weberite-type La3TaO7 in Cmcm was studied in DFT (r2SCAN), where its 2p orbital population per O atom (occupied states) equals 4.8 and its O 2p-band center vs. VBM (occupied states) equals -1.70 eV.
Fe2Te4O11 in P21/c was studied in r²SCAN+U, where its calculated band gap Eg equals 2.5 eV.
P63mc CdSe(11-20) on Ia-3 In2O3(100) was studied in r²SCAN+rVV10 with HSE06 band edges, where its ΔEv (CdSe relative to In2O3) equals 2.13 eV and its ΔEc (CdSe relative to In2O3) equals 0.99 eV.
Ca8Mg2In in Imm2 was studied in DFT (r2SCAN), where its unscreened Drude plasma energy equals 2.37 eV, its unscreened plasma energy (minimum over polarisation directions) equals 2.13 eV, its lowest volume plasmon energy Ep equals 9.37 eV, its quasi-static Q_LSPR (−ε1/ε2) at 633 nm equals 0.96, its solar absorptance at zero transmittance equals 33 % and its light transmittance τv of a 10 nm layer equals 46 %.
cubic InAs (110)/cubic CsPbCl3 (100) was studied in r²SCAN+rVV10 with HSE06 band edges, where its ΔEv (InAs relative to CsPbCl3) equals 0.56 eV.
Sn2GaZn2Ag7 in Cmmm was studied in DFT (r2SCAN), where its imaginary dielectric function ε2 (interband only) at 3 eV equals 8.1 and its imaginary dielectric function ε2 (interband only) at 5 eV equals 3.8.
Within DFT (r2SCAN), Hg2GeSiP4 in I-4 is found to have an EFG Vzz (P) of -4.60 ×10²¹ V/m² and a P-site field-gradient asymmetry parameter of 0.96.
a film of orthorhombic YAlO3 (001) on rhombohedral MgTiO3 (10-14), lattice match 2 was studied in r²SCAN+rVV10, where its work of separation W_sep equals 2.41 J/m2, its smallest cross-interface atomic separation equals 1.91 angstrom and its interfacial dipole energy equals -0.265 eV.
Within r²SCAN+rVV10 with HSE06 band edges, fcc Au (100)/rock-salt KF (100) (remark: this method failed a lab check: a barrier's change between two metals on one substrate) is found to have an n-type Schottky barrier of 4.73 eV and a p-type Schottky barrier of 3.67 eV.
LaCoN3 in P-1 was studied in DFT (r2SCAN), where its electron band mass equals 1.10 m_0.
In4ZnAg3Ba2 in P-4m2 was studied in DFT (r2SCAN), where its resistivity × MFP, worst axis equals 37.6 ×10⁻¹⁶ Ω m².
Within r²SCAN + spin-orbit coupling, electrons in the conduction band of CsIO3 in R3m is found to have a highest power factor normalised by the relaxation time at 300 K with a Seebeck coefficient of magnitude no less than 100 microvolts per K of 3.2 ×10¹⁰ W/(m K² s), a highest power factor normalised by the relaxation time at 600 K with a Seebeck coefficient of magnitude no less than 100 microvolts per K of 9.7 ×10¹⁰ W/(m K² s) and a highest power factor normalised by the relaxation time at 900 K with a Seebeck coefficient of magnitude no less than 100 microvolts per K of 27 ×10¹⁰ W/(m K² s).
Within DFT (r2SCAN), CaLa2PtO6 in P21/c is found to have a mean onsite force constant of the calcium atoms of 193 N/m, a mean onsite force constant of the lanthanum atoms of 168 N/m, a mean onsite force constant of the platinum atoms of 649 N/m and a mean onsite force constant of the oxygen atoms of 170 N/m.
Within DFT (PBEsol), Ru4IrCoSi2 in P-4m2 is found to have a net spin moment of 0.1 μB per atom.
CoGaNbS4 in Pm was studied in r²SCAN+rVV10, where its density ρ equals 4.61 g cm⁻³, its signed distance to the hull of all other phases (positive above) equals 48 meV per atom, its cohesive energy of the solid equals 4.78 eV per atom and its N(EF) equals 0.17 per eV per atom.
Within DFT (r2SCAN), Al8Rh3Ni in Pm-3m is found to have a lowest optical phonon frequency at Γ (imaginary shown as negative) of 127.3 cm^-1.
Al2IrLi in Fm-3m was studied in DFT (r2SCAN), where its volume-normalized absorption cross section of a small nanosphere in water (400–700 nm) equals 31 μm²/μm³ and its volume-normalized absorption cross section of a small nanosphere in water (700–1350 nm) equals 2.7 μm²/μm³.
InAg5Ge in P4/mmm was studied in DFT (r2SCAN), where its calculated band gap Eg equals 0.0 eV.
AgDySe2 in P212121 was studied in DFT (r2SCAN) (remark: signs depend on the cell's orientation), where its piezo constant e14 equals 0.05 C/m², its piezo constant e25 equals -0.04 C/m² and its piezo constant e36 equals -0.11 C/m².
a film of cubic ZnS (110) on cubic AlP (110) was studied in r²SCAN+rVV10, where its work of separation W_sep equals 1.86 J/m2, its smallest cross-interface atomic separation equals 2.32 angstrom and its interfacial dipole energy equals -0.149 eV.
C6H6AgNO3S in P21/c was studied in r²SCAN+rVV10, where its calculated Eg^dir equals 3.35 eV.
A Se_S center in Cu3PSe2S2 in Pmn21 (under the most favorable growth conditions for the defect) was studied in r²SCAN with HSE06 band edges, where its energy of formation for net charge 0 with the electron chemical potential at the VBM equals 0.01 eV and its energy of formation for net charge -2 with the electron chemical potential at the VBM equals 3.24 eV.
Within DFT (r2SCAN), Tm4Ba3O9 in R32 is found to have an energy separation between the two highest valence bands of 0.05 eV.
Within DFT (r2SCAN), K2PO3F in Pnma is found to have a band-gap shift per unit pressure of 127 meV/GPa, a calculated volume deformation potential of the band gap aV of -4.11 eV, a calculated hydrostatic deformation potential of the lowest direct gap (dE/d ln V) of -4.11 eV and a B of 32.4 GPa.
Within r²SCAN+rVV10 with HSE06 band edges, P-3m1 Sb2Te(0001) on P21/m In6S7(100) (remark: this method failed a lab check: a barrier's change between two metals on one substrate) is found to have an n-type Schottky barrier of 0.340 eV and a p-type Schottky barrier of 0.365 eV.
CrVPO4N in C2 was studied in DFT (r2SCAN), where its maximum local magnetic moment equals 2.26 Bohr magnetons, its net magnetization equals 0.00 T and its ferromagnetic stabilization energy relative to the lowest competing magnetic order equals -110.6 meV per magnetic atom.
Within r²SCAN+rVV10, K2CdBr3Cl in Immm is found to have an electron effective mass along b of 0.37 m_0, an electron effective mass along a of 0.41 m_0 and an electron effective mass along c of 0.89 m_0.
Within r²SCAN+rVV10, P63/mmc MnSb(10-11) on P63/mmc MoTe2(0001) (remark: this method failed a lab check: work of separation) is found to have a work of separation W_sep of 0.64 J/m2.
RbAg2IrCl8 in P-1 was studied in r²SCAN+rVV10, where its minimum Ir–Cl interatomic distance equals 2.32 angstrom, its minimum Ag–Cl interatomic distance equals 2.47 angstrom and its minimum Rb–Cl interatomic distance equals 3.24 angstrom.
Zn9Sc2Sr in R-3m was studied in DFT (r2SCAN), where its strontium 4d density of states at the Fermi energy per eV per strontium atom equals 0.60, its scandium 3d density of states at the Fermi energy per eV per scandium atom equals 1.57 and its zinc 3d density of states at the Fermi energy per eV per zinc atom equals 0.011.
PtRh2Ge4 in C2/m was studied in DFT (r2SCAN), where its resistivity × MFP, worst axis equals 29.2 ×10⁻¹⁶ Ω m².
Ir4Si3As2Te3 in C2 was studied in DD-r²SCANH with spin-orbit coupling, where its calculated band gap Eg equals 1.1 eV.